With r2SCAN, we obtain for Ca3Al2Si2(011) (#71) (outermost layer a half layer of Ca, subsurface Ca and Si) a Ca surface-atom displacement along the outward normal, referenced to the slab center of -0.23 Å.
With r2SCAN, we obtain for Y3CuGa2Al3 (P-62m) a color coordinate L* of 78, a CIE 1976 a* coordinate of 3, a b* of 0.00 and a C*ab of 3.
Calculations on BaYCuS3 (Cmcm) with r2SCAN yield a ΔHf of -2.00 eV per atom.
Calculations on Sn in place of Ge at the interface of Al(001) on Ge(001) (1.55×10¹⁴ per cm²) with HSE06 (remark: an idealized interface; the same calculation in r2SCAN failed its lab check) yield an energy on the substitutional site in the interior of Ge relative to the main interface site of 0.18 eV, an energy at the substitutional site in the third Ge atomic layer relative to the main interface site of 0.15 eV, a ΔE (substituting for Ge in Ge atomic layer 2, relative to the main interface site) of 0.00 eV and a site energy w.r.t. the main interface site (substitutional, 1st Ge atomic layer) of 0.02 eV.
With PBEsol, we obtain for Zr3SnO8 (#215) a mean atomic volume of 11.1 Å³ per atom.
Calculations on Sr3Fe2B4C4AsP (#54) with PBEsol+DMFT at 600 K with a fixed double counting yield a magnetic-ion character at the poorer band edge in DMFT, set to 0 if gapless or if a wide band determines the gap of 0.00 %.
With r2SCAN + SOC, we obtain for L10 NiZn (remark: The undoped crystal's own electrons and holes change the coefficient by 10 μV/K or more up to 10²¹ per cm³ at 300 K, up to 10²¹ at 600 K and up to 10²¹ at 900 K, and the second set's often at heavier doping and lower temperature too. Those values, of which some even have their sign reversed, hang on the overlap, and on giving electrons and holes the same relaxation time) an intrinsic a-axis conductivity normalised by the relaxation time τ at 300 K of 630 ×10¹⁸ per Ω m s, an intrinsic a-axis conductivity normalised by the relaxation time τ at 600 K of 630 ×10¹⁸ per Ω m s, an intrinsic a-axis conductivity normalised by the relaxation time τ at 900 K of 630 ×10¹⁸ per Ω m s, an intrinsic electrical conductivity in the c direction divided by the relaxation time at 300 K of 1300 ×10¹⁸ per Ω m s, an intrinsic electrical conductivity in the c direction divided by the relaxation time at 600 K of 1300 ×10¹⁸ per Ω m s and an intrinsic electrical conductivity in the c direction divided by the relaxation time at 900 K of 1300 ×10¹⁸ per Ω m s.
With r2SCAN, we obtain for CaInGaF6 (#149) a powder SHG coefficient of 0.16 pm/V, a maximum second-order NLO coefficient d for co-polarized fundamental and SH waves of 0.23 pm/V and a Miller δ of 0.055 pm/V.
Calculations on molybdenum phosphide (#62) with r2SCAN yield a mean interband ε″ (800–2500 nm) of 34.
With r2SCAN+rVV10 and r2SCAN, we obtain for PbICl (Pnma) an average energy of the polar longitudinal-optic modes of 17 meV.
Calculations on Ru2SeS3(001) (#4) (outermost layer SeS, subsurface 2 Ru) with r2SCAN yield a filled surface-state level above Ev of 0.14 eV and a directionally averaged tensile surface stress of 0.8 N/m.
Calculations on Na2CoS2 (#72) with r2SCAN yield a vibrational Helmholtz energy A_vib at 50 K of 33 meV per atom, a vibrational Helmholtz energy A_vib at 100 K of 29 meV per atom, a vibrational Helmholtz energy A_vib at 200 K of 11 meV per atom, a vibrational Helmholtz energy A_vib at 298 K of -18 meV per atom, a vibrational Helmholtz energy A_vib at 600 K of -149 meV per atom and a vibrational Helmholtz energy A_vib at 1000 K of -382 meV per atom.